{"formula": "tetragonal Fe4Ge", "sg": "I4/m", "case": "spins 120° spiral", "xc": "DFT-r2SCAN", "remark": "doubtful", "energy relative to the FM-initialized state [meV per Fe atom]": 430.7}